Computed values

[r²SCAN+rVV10 with HSE06 band edges] mercury beryllium selenide (Hg4BeSe5) [I-4], Li replacing Be: (−/0) acceptor level above the valence band = 0.01 eV, (−/0) acceptor level below the conduction band = 0.60 eV
[r²SCAN] CaPuO2(SeO3)2 [P-1]: calculated smallest direct band-gap energy Eg,dir = 1.38 eV, calculated band gap in the presence of spin-orbit coupling = 1.33 eV